DFT-r2SCAN predicts that Cd₂ZnFe₃ [P4/mmm] (remark: another spin order may be lower) has a net moment per formula unit of 8.16 μB.
DFT-r2SCAN predicts that CrMg₂H₈ [I-42m] has a net moment of 0.00 μB/formula unit.
DFT-r2SCAN gives NbSb₆O₁₂ [R-3] a total spin moment of 0.00 μB per formula unit.
DFT-PBE predicts that MnCs₂F₄ [P2₁/m] has a total spin moment of 0.00 μB/formula unit.
r²SCAN+SOC predicts that Ba4TiRu3O12 [R-3m] (remark: other calculations of this phase find no net moment) has a net moment m per formula unit of 3.98 μ_B.
r²SCAN+U+rVV10 predicts that Co₂BiCsCl₈ [R-3] has a magnetic moment of 0.00 μB per formula unit.
r²SCAN+rVV10 predicts that Al₂CaS₄ [P-3m1] has a magnetic moment of 0.00 μB per formula unit.
DFT-r2SCAN predicts that IrTa(PO4)3 [P1] has a total magnetic moment of 1.00 μB per formula unit.
DFT-r2SCAN predicts that Tc₂Ga₂Mg₂O₉ [P-3c1] has a magnetic moment per formula unit of 0.00 μB.
DFT-r2SCAN predicts that TiAcGe₃ [P6₃/mmc] has a net magnetic moment of 0.00 μB/formula unit.
DFT-r2SCAN gives CeZr2N4 [Pnma] a total magnetic moment of 0.00 μB/formula unit.
DFT-r2SCAN gives Nb₄Ba₃O₁₂ [P4/mmm] a net moment of 0.00 μB/formula unit.
DFT-r2SCAN gives IrBaSb [P2₁3] a net moment of 0.00 μB/formula unit.
r²SCAN+rVV10 predicts that PtCa₆Sb₂ [P-62m] has a net moment per formula unit of 0.73 μB.
PBEsol+SOC predicts that CrLi₂OF₅ [Cm] (remark: another spin order may be lower) has a magnetic moment of 1.00 μB per formula unit.
DFT-r2SCAN gives Ga₂Au₃Rb₂ [P2₁/c] a magnetic moment of 0.00 μB per formula unit.
DFT-r2SCAN gives ZnPd₂Ca₂ [Immm] a net moment per formula unit of 0.00 μB.
DFT-r2SCAN gives BiPtSe [P213] a magnetic moment of 0.00 μB/formula unit.
r²SCAN+rVV10 predicts that Sn₃O₄ [P2₁/c] has a M_tot of 0.00 μB per formula unit.
r²SCAN+U gives ReMnBa₂O₆ [R-3m] (remark: the magnetic order is undecided) a magnetic moment of 2.0 μB/formula unit.
DFT-PBEsol predicts that CuBeO₂ [I-42d] (remark: another spin order may be lower) has a net moment m per formula unit of 1.00 μ_B.
DFT-r2SCAN gives Zr4Co3Ga [P4/mmm] (remark: another spin order may be lower) a magnetic moment per formula unit of 3.56 μB.
optB88-vdW gives RhIr₂Fe [I-4m2] (remark: other calculations of this phase find no net moment) a total magnetic moment of 3.00 μB/formula unit.
DFT-r2SCAN predicts that M-NbNdO₄ (remark: 4f moments left out) has a net magnetic moment of 0.00 μB/formula unit.
DFT-r2SCAN predicts that BaNi2As2 [P4/mmm] (remark: the magnetic order is undecided) has a magnetic moment per formula unit of 0.00 μB.
DFT-r2SCAN gives Ru₄SeS₇ [R-3] a magnetic moment of 0.00 μB/formula unit.
DFT-PBE predicts that Cr₂MgO₇ [P4₂/m] has a total magnetic moment of 0.00 μB/formula unit.
DFT-r2SCAN gives FeAlCa₆O₂ [Fm-3m] (remark: doubtful; another spin order may be lower) a magnetic moment of 3.25 μB/formula unit.
rSCAN predicts that Ba2HfVO6 [P4/mmm] (remark: another spin order may be lower) has a magnetic moment of 1.0 μB/formula unit.
r²SCAN+rVV10 predicts that HgReO4 [P21/c] has a total spin moment of 0.00 μB per formula unit.
r²SCAN+rVV10 gives SrSiP2 [I-42d] a total spin moment of 0.00 μB/formula unit.
DFT-r2SCAN gives L12 AlNi₃ a magnetic moment of 0.90 μB per formula unit.